r²SCAN+SOC predicts that the Hf-Mn-Cu compound Hf<sub>2</sub>MnCu (space group P4/mmm) has an orbital moments (spins along c, Mn) of -0.055 μB, an orbital moments (spins along a, Mn) of -0.027 μB and an orbital moments (spins along a, Cu) of 0.010 μB.
PBEsol+DMFT at 600 K with no U on the anions, paramagnetic, at long wavelengths gives B<sub>2</sub>CoO<sub>6</sub>Sn (space group R-3) a long-wave refractive index by DMFT of 1.927.
r²SCAN gives the Sc-Mn compound Sc<sub>2</sub>Mn<sub>3</sub> (space group Cmce) an elastic constant (C11) of 96.4 GPa, an elastic constant (C12) of 50.1 GPa, an elastic constant (C13) of 36.0 GPa, an elastic constant (C22) of 79.4 GPa, an elastic constant (C23) of 37.5 GPa and an elastic constant (C33) of 94.8 GPa.
r²SCAN+SOC gives the ruthenium hafnium silicide Ru<sub>2</sub>HfSi (space group Fm-3m) (remark: The undoped crystal's own electrons and holes change the coefficient by 10 μV/K or more up to 10¹⁹ per cm³ at 600 K and up to 10¹⁹ at 900 K, and the second set's often at heavier doping and lower temperature too. Those values hang on the gap, and on giving electrons and holes the same relaxation time. HSE06 gives these bands a gap of 0.80 eV) a undoped conductivity over relaxation time (300 K) of 0.017 ×10¹⁸ per Ω m s, a undoped conductivity over relaxation time (600 K) of 0.79 ×10¹⁸ per Ω m s and a undoped conductivity over relaxation time (900 K) of 3.5 ×10¹⁸ per Ω m s.
HSE predicts that Hf<sub>2</sub>N<sub>2</sub>S (space group Immm) has a computed band gap of 3.24 eV.
r²SCAN+rVV10 gives YPO<sub>4</sub>(100) covered by AlB2-type YSi<sub>2</sub>(11-20) (remark: this method failed a lab check: work of separation) a work of separation of 0.539 J/m².
r²SCAN gives the La-Ir compound La<sub>4</sub>Ir<sub>3</sub> (space group C2/m) a permittivity at 633 nm (ε1) of 5.5 and a permittivity at 633 nm (ε2) of 14.
r²SCAN+U gives B<sub>2</sub>Mg<sub>3</sub>Mn<sub>3</sub>O<sub>10</sub> (space group P1) a hole mass (along a) of 2.4 m_e and a hole mass (normal to the ac plane) of 8.6 m_e.